{"compound": "VMoRuPt", "space_group": "Pmmm", "method": "r²SCAN", "cell volume V [Å³]": 57.04, "number of formula units Z": 1}
{"compound": "AsCaNi4P2", "space_group": "P4/mmm, No. 123", "method": "LDA", "volume of the conventional unit cell [Å³]": 105.8, "number of formula units Z": 1}
{"compound": "Ti3Mo3Co7", "space_group": "R3m", "method": "r²SCAN", "volume of the unit cell (hexagonal axes, 39 atoms) [Å³]": 486.4}
{"compound": "G-La2Si2O7", "space_group": "P21/c", "method": "r²SCAN", "unit cell volume (Z = 4) [Å³]": 631.4, "volume per atom [Å³]": 14.35}
{"compound": "B2 MgPd", "method": "PBE", "conventional cell volume (Z = 1) [Å³]": 32.22, "volume per atom [Å³]": 16.11}
{"compound": "AlNa3P2", "space_group": "Ibam, No. 72", "method": "PBE0", "unit cell volume (24 atoms) [Å³]": 537.0}
{"compound": "CaHgSr4", "space_group": "P4/mmm, No. 123", "method": "HSE06", "unit cell volume [Å³]": 277.3, "number of atoms in the cell": 6}
{"compound": "As2FeAlO6", "space_group": "Pmm2", "method": "rev-vdW-DF2", "volume of the conventional unit cell (Z = 1) [Å³]": 116.5}
{"compound": "TaNb3Ru12", "space_group": "Im-3m", "method": "GAM", "volume of the conventional unit cell [Å³]": 470.7, "number of atoms in the cell": 32, "volume per atom [Å³]": 14.71}
{"compound": "AlAsB5P5", "space_group": "Pm, No. 6", "method": "r²SCAN+SOC", "unit cell volume [Å³]": 160.4, "number of formula units Z": 1}
{"compound": "Co6Fe5Pb", "space_group": "Immm, No. 71", "method": "r²SCAN", "cell volume [Å³]": 297.4, "number of atoms in the cell": 24}
{"compound": "GeO6SiSn", "space_group": "P2, No. 3", "method": "MACE-MPA-0 (machine-learned potential)", "unit-cell volume [Å³]": 158.4, "number of atoms in the cell": 9, "volume per atom [Å³]": 17.61}
{"compound": "C3In2N6", "space_group": "R-3c, No. 167", "method": "HSE06", "unit-cell volume (hexagonal axes) [Å³]": 934.6, "number of formula units Z": 6}
{"compound": "TaTc2Si", "space_group": "Cmcm", "method": "r²SCAN", "cell volume (16 atoms) [Å³]": 233.3, "volume per atom [Å³]": 14.58}
{"compound": "Ag2CrCs2Te4", "space_group": "C2/m, No. 12", "method": "r²SCAN", "unit cell volume [Å³]": 591.7, "number of atoms in the cell": 18, "volume per atom [Å³]": 32.87}
{"compound": "L10 FeNi", "space_group": "P4/mmm, No. 123", "method": "CHGNet 0.3.0 (machine-learned potential)", "conventional cell volume [Å³]": 22.38, "number of formula units Z": 1}